| Formula | Space group | Theory | MLIP vibrational entropy S_vib at 298 K [J/(mol K)] | experiment |
|---|---|---|---|---|
| aluminum titanate (Al₂TiO₅) | No. 2 | a learned potential, harmonic, on a structure that the potential relaxed and DFT didn't | 101.6 | Al2TiO5 (Cmcm): standard entropy = 109.7 J/(mol K) (298 K) |